Calculated properties

| compound | symmetry | functional | remark | result |
|---|---|---|---|---|
| In₃AlAs₄ | Amm2 | HISS | - | conventional cell volume 423.7 Å³; number of formula units Z 2; volume per atom 26.48 Å³ |
| MgSnPAs | R3m | r2SCAN-L | - | conventional cell volume (hexagonal axes) 315.7 Å³; number of atoms in the cell 12 |
| WNi₂ | Cmcm | GGA-PBEsol | - | conventional cell volume 144.4 Å³; number of atoms in the cell 12 |
| NbCoB₂ | Pnma | r²SCAN | - | conventional cell volume (Z = 4) 151.7 Å³ |
| SnGe | P2/c | GFN1-xTB (tight binding) | - | conventional cell volume 81.09 Å³; number of formula units Z 2 |
| Ir₂Cu₃Al₅ | C2/m | HSE03 | - | conventional cell volume (20 atoms) 289.9 Å³ |
| Pb₂ZnS₂Se | Cmc2₁ | GGA-PBEsol | - | conventional cell volume 666.6 Å³; number of atoms in the cell 24 |
| Sc₁₀Ge₆C | P3̄1m | r²SCAN | - | conventional cell volume (Z = 1) 324.0 Å³; volume per atom 19.06 Å³ |
| Sc₂MoC₂Cl | P3̄m1 | r²SCAN | - | conventional cell volume (6 atoms) 81.66 Å³ |
| InGaAl2P3As | Cm | GGA-PBEsol | - | conventional cell volume 352.9 Å³; number of formula units Z 2 |
| Hf₃W₃Tc₃Zn | P4mm | r²SCAN | - | conventional cell volume (Z = 1) 166.2 Å³; volume per atom 16.62 Å³ |
| MgMn2O3 | Immm | GGA-PBEsol | not the ground state | conventional cell volume 121.0 Å³; number of formula units Z 2 |
| MgZnSe₂ | P3m1 | GGA-PBE | - | conventional cell volume 101.0 Å³; number of atoms in the cell 4; volume per atom 25.25 Å³ |
| LiMgSc₅V₂N₈ | P3m1 | GGA-PBEsol | - | conventional cell volume (Z = 1) 172.7 Å³ |
| germanium dioxide | I4̄m2 | PET-OMAD-S (machine-learned potential) | - | conventional cell volume 413.4 Å³; number of atoms in the cell 24 |
| In4AlP3As2 | R3m | GGA-PBE | - | conventional cell volume (hexagonal axes) 799.7 Å³; number of formula units Z 3 |
| yttrium platinum borocarbide | I4/mmm | HSE | - | conventional cell volume 152.9 Å³; number of formula units Z 2 |
| LaBiAl₂O₆ | Imm2 | GGA-PBE | - | conventional cell volume 222.5 Å³; number of atoms in the cell 20; volume per atom 11.12 Å³ |
| B2 TiRu | - | r²SCAN | - | conventional cell volume 28.84 Å³; number of atoms in the cell 2 |
| VW | P4/nmm | PET-OMAD-S (machine-learned potential) | - | conventional cell volume 57.36 Å³; number of atoms in the cell 4 |
| NaAlSiS₄ | I4̄ | GGA-PBEsol | - | conventional cell volume 325.4 Å³; number of formula units Z 2 |
| ZrTiGe2Si2 | C2 | r²SCAN | - | conventional cell volume 194.3 Å³; number of atoms in the cell 12 |
| SrLu₂S₂H₄ | I4/mmm | r2SCAN+D3(BJ)-ATM | - | conventional cell volume 258.8 Å³; number of formula units Z 2 |
| C₃H₂₀N₄S₁₀ | Fmm2 | r2SCAN+rVV10 | - | conventional cell volume (148 atoms) 1996 Å³ |